Formula	Space group	Theory	Remark	Result
CuLiKPO4	#145	r2SCAN	-	unit cell volume (24 atoms) 313.7 Å³
barium iodate	#8	optB86b-vdW	-	conventional cell volume (Z = 2) 331.2 Å³; volume per atom 18.40 Å³
cubic cadmium fluoride	-	PBEsol	-	unit cell volume 157.1 Å³; number of formula units Z 4
OsPAs	#31	PET-MAD-S 1.6 (machine-learned potential)	-	cell volume V 96.15 Å³; number of formula units Z 2
orthorhombic Ba2SiO4	Pnma	r²SCANh	-	unit cell volume 445.2 Å³; number of atoms in the cell 28
Ga3InBAs5	#160	GFN1-xTB (tight binding)	-	cell volume V (hexagonal axes) 660.1 Å³; number of atoms in the cell 30
C2H4LiN5O6	#15	r²SCAN+rVV10	-	unit cell volume (Z = 4) 705.6 Å³
FeThAsN	#129	r2SCAN	-	cell volume (8 atoms) 145.0 Å³; volume per atom 18.12 Å³
Sn2Rh3La	#74	r2SCAN	-	unit cell volume 484.1 Å³; number of atoms in the cell 24
InIr3B	#166	PBEsol	-	unit cell volume (hexagonal axes) 425.3 Å³; number of atoms in the cell 30
GaAlCo4Zr4	#12	PBEsol	-	unit cell volume 308.7 Å³; number of formula units Z 2
M-yttrium tantalate	#15	r2SCAN	-	unit cell volume (24 atoms) 295.1 Å³
In4S5Te	#12	PBEsol	-	unit-cell volume 483.4 Å³; number of formula units Z 2
Ga2Ni3Ba	#191	AM05	-	unit cell volume (6 atoms) 95.86 Å³
ScCaBa2Sb2	#115	PET-MAD-S 1.6 (machine-learned potential)	-	cell volume V 208.9 Å³; number of formula units Z 1
orthorhombic copper monotelluride	-	r²SCAN+D4	-	unit cell volume 91.36 Å³; number of formula units Z 2; volume per atom 22.84 Å³
InSnSb2	Cmmm	PET-MAD-S 1.6 (machine-learned potential)	-	unit cell volume 228.9 Å³; number of atoms in the cell 8
ZnSr4S5	#139	SevenNet-l3i5+D3(BJ) (machine-learned potential)	-	volume of the conventional unit cell 502.4 Å³; number of formula units Z 2; volume per atom 25.12 Å³
wolframite-type MnMoO4	P2/c	r2SCAN	-	conventional cell volume 135.1 Å³; number of atoms in the cell 12
PaBa2As3	#12	r²SCAN+rVV10	-	cell volume V 761.5 Å³; number of atoms in the cell 24
ordered Sc0.75In0.25N	#13	PBEsol	-	cell volume V 184.7 Å³; number of atoms in the cell 16
Sc2Na2As2O	#139	SevenNet-l3i5 (machine-learned potential)	-	unit-cell volume 281.9 Å³; number of formula units Z 2
gray antimony (Sb)	-	RPBE	-	cell volume V (hexagonal axes) 198.7 Å³; number of atoms in the cell 6; volume per atom 33.11 Å³
KBaIrH6	P4/nmm	r2SCAN	-	unit cell volume 265.9 Å³; number of formula units Z 2
manganese aluminum	#221	MACE-MPA-0 (machine-learned potential)	-	unit cell volume (2 atoms) 26.20 Å³
LiAs3O8	C2/m	PBEsol	doubtful: two programs disagree under PBEsol	unit cell volume 292.5 Å³; number of formula units Z 2
alpha-molybdenum disilicide	#139	LDA	-	unit cell volume 78.59 Å³; number of atoms in the cell 6; volume per atom 13.10 Å³
HfWO5	Pmm2	PET-OMat-S (machine-learned potential)	-	unit cell volume (Z = 2) 202.8 Å³; volume per atom 14.49 Å³
Co2Mn3O8	Pmn21	r²SCAN+U	-	cell volume V (Z = 2) 263.4 Å³; volume per atom 10.13 Å³
HgMn4Te4	I4/mmm	r²SCAN+rVV10	-	unit cell volume 522.2 Å³; number of formula units Z 2
Ni11O12	C2/m	r²SCAN+U	-	unit cell volume (46 atoms) 431.0 Å³
CrMnO4	Cmmm	PET-OMat-S (machine-learned potential)	-	cell volume V 117.7 Å³; number of formula units Z 2; volume per atom 9.808 Å³